First-principles data

DFT (PBE) gives KLuS2 (space group R-3m) a conventional cell volume (hexagonal axes) of 302.1 Å³ and a number of formula units Z of 3.
DFT (PBEsol) gives Ca3Au2Hg2Sb4 (space group P-3m1) a conventional cell volume (Z = 1) of 287.4 Å³.
hybrid DFT (HSE06) gives monoclinic Ga2O3 a conventional cell volume of 210.6 Å³ and a number of formula units Z of 4.
DFT (PBEsol) gives La7Rh3 (space group P63mc) a conventional cell volume of 556.2 Å³ and a number of atoms in the cell of 20.
DFT (r2SCAN) gives Zr2P (space group Pnma) a conventional cell volume (Z = 4) of 225.2 Å³ and a volume per atom of 18.77 Å³.
r2SCAN+rVV10 gives NbCo2P3 (space group P-6m2) a conventional cell volume (6 atoms) of 78.12 Å³ and a volume per atom of 13.02 Å³.
PET-MAD-S 1.6+D3(BJ) (machine-learned potential) gives K2CaCl4 (space group I4/mmm) a conventional cell volume (14 atoms) of 438.4 Å³ and a volume per atom of 31.31 Å³.
DFT (r2SCAN) gives CsRbTe (space group Pnma) a conventional cell volume (Z = 4) of 595.3 Å³.
DFT (PBE) gives Cr2TlB2 (space group Pnnm) a conventional cell volume of 248.8 Å³, a number of atoms in the cell of 20 and a volume per atom of 12.44 Å³.
PET-OMat-S (machine-learned potential) predicts that NiCu2 (space group I4/mmm) has a conventional cell volume of 68.20 Å³, a number of atoms in the cell of 6 and a volume per atom of 11.37 Å³.
DFT (PBE) predicts that AgCuF8 (space group Imm2) has a conventional cell volume (20 atoms) of 274.8 Å³ and a volume per atom of 13.74 Å³.
MACE-MPA-0 (machine-learned potential) gives Rb3Ge3Br2ClI6 (space group Cm) a conventional cell volume of 1277 Å³, a number of formula units Z of 2 and a volume per atom of 42.56 Å³.
DFT-LDA gives ZnSc2O4 (space group Fd-3m) a conventional cell volume of 640.8 Å³, a number of atoms in the cell of 56 and a volume per atom of 11.44 Å³.
DFT (PBEsol) predicts that B11 ZrAg (space group P4/nmm) has a conventional cell volume of 77.51 Å³ and a number of formula units Z of 2.
PBE+U predicts that Mg2SnSiO6 (space group R3) has a conventional cell volume (hexagonal axes) of 308.6 Å³ and a number of formula units Z of 3.
DFT (PBEsol) gives BiSbO4 (space group Cm) a conventional cell volume (Z = 2) of 181.7 Å³.